Computed values

Crystal  Space group  Theory  Remark  Result
Au6Pd3Mn2  C2/m  r²SCAN  -  total magnetic moment per atom 0.82 μB/atom
orthorhombic osmium diboride  -  r²SCAN  -  L* 79; color coordinate a* -7; CIELAB b* 9; chroma C* 12
B6O  R-3m  AFQMC on cohesion (against r²SCAN)  -  AFQMC correction to E_coh -0.19 eV/atom
Zn3RhAs3  P21/m  r²SCAN+rVV10  -  cell volume per atom 18.6 Å³ per atom
ordered Mg0.5Zn0.5Se  Pmn21  r²SCAN and r²SCAN+rVV10  signs depend on the cell's orientation  ionic contribution to the Pockels coefficient r33 -0.33 pm/V; ionic contribution to the Pockels coefficient r13 -0.06 pm/V; ionic contribution to the Pockels coefficient r51 -0.05 pm/V; ionic contribution to the Pockels coefficient r23 0.09 pm/V; ionic contribution to the Pockels coefficient r42 0.07 pm/V
Pd6SrSb4  P-6m2  r²SCAN  -  calculated Eg (with SOC) 0.00 eV
NdKSiS4  P21  r²SCAN+rVV10  -  energy offset between the first and second valence bands 0.07 eV
a-In13Sb55Se32  -  r²SCAN with HSE06's shift  a learned potential made the glass  n at 1550 nm 5.170